First-principles data

orthorhombic TiHf$_3$C$_4$ [#65] | AM05 | volume of the unit cell: 186.0 Å³ | number of formula units Z: 2
K2ClBr [P4mm] | DFT (PBE) | volume of the unit cell (12 atoms): 363.0 Å³
hexagonal Zn$_2$CuPdBa$_4$ [#187] | BEEF-vdW | volume of the unit cell: 312.4 Å³ | number of formula units Z: 1 | volume per atom: 39.05 Å³
cubic ZnAg$_2$Cl$_4$ [#227] | r2SCAN meta-GGA | volume of the unit cell (56 atoms): 1286 Å³
CuAg5As2S8 [C2] | SevenNet-0 (machine-learned potential) | volume of the unit cell (Z = 2): 718.6 Å³
trigonal Mg$_3$Ge$_3$Se$_4$S$_2$ [#164] | HSE06+D3 | volume of the unit cell: 234.0 Å³ | number of atoms in the cell: 12 | volume per atom: 19.50 Å³
Mn2NbS6 [P-31m] | r2SCAN+rVV10 | volume of the unit cell: 169.0 Å³ | number of formula units Z: 1 | volume per atom: 18.78 Å³
monoclinic WBa$_2$O$_5$ [#15] | r2SCAN meta-GGA | volume of the unit cell: 525.2 Å³ | number of atoms in the cell: 32
Ag2Cr2AsS6 [C2/m] | r2SCAN meta-GGA | volume of the unit cell (Z = 2): 450.8 Å³
tetragonal CdGa$_3$Ba [#107] | HSE06 hybrid DFT | volume of the unit cell: 242.5 Å³ | number of atoms in the cell: 10
tetragonal ZnMgO$_2$ [#123] | DFT (PBE) | volume of the unit cell: 39.84 Å³ | number of formula units Z: 1
monoclinic TbH$_2$O$_2$Cl [#11] | MACE-MPA-0 (machine-learned potential) (remark: not the ground state) | volume of the unit cell: 147.3 Å³ | number of atoms in the cell: 12 | volume per atom: 12.27 Å³
orthorhombic SiCO$_4$ [#65] | PBEsol+D3(BJ)-ATM | volume of the unit cell (Z = 2): 88.15 Å³
Co2Pd2GeSi3 [Pm] | SevenNet-l3i5 (machine-learned potential) | volume of the unit cell: 110.1 Å³ | number of formula units Z: 1
rhombohedral MnSr$_4$O$_5$ [#166] | r2SCAN+U | volume of the unit cell (hexagonal axes, 60 atoms): 945.6 Å³
VCrH4 [P4/mmm] | r2SCAN meta-GGA | volume of the unit cell (Z = 1): 38.58 Å³
cubic niobium dioxide [#205] | r2SCAN meta-GGA | volume of the unit cell: 129.1 Å³ | number of atoms in the cell: 12
SnSiGe2 [P3m1] | DFT (PBEsol) | volume of the unit cell: 198.9 Å³ | number of formula units Z: 2
cubic HgEu [#221] | PET-OMat-S (machine-learned potential) | volume of the unit cell (Z = 1): 59.26 Å³
monoclinic GaIn$_3$N$_2$Sb$_2$ [#12] | r2SCAN meta-GGA | volume of the unit cell: 324.0 Å³ | number of formula units Z: 2
tetragonal BeZn$_3$O$_4$ [#121] | HSE06+D3 | volume of the unit cell: 162.2 Å³ | number of formula units Z: 2
hexagonal InNiSc [#189] | r2SCAN meta-GGA | volume of the unit cell: 158.8 Å³ | number of formula units Z: 3 | volume per atom: 17.64 Å³
wurtzite boron phosphide [#186] | r2SCAN+D3(BJ) | volume of the unit cell (4 atoms): 45.98 Å³
Ti3CrSn8 [C2] | r2SCAN meta-GGA | volume of the unit cell: 527.3 Å³ | number of formula units Z: 2